Q: What does r2SCAN+rVV10 give for a Se-for-Br substitution (Se_Br) in CuBeBr3 (Pmna)?
A: The room-temperature spectral width of the acceptor emission is 0.28 eV and the Huang-Rhys factor of the defect is 3.7.

Q: What does r²SCAN give for a P-for-S substitution (P_S) in InAlS3 (P61)?
A: The room-temperature spectral width of the acceptor emission is 0.44 eV and the Huang-Rhys factor of the defect is 19.6.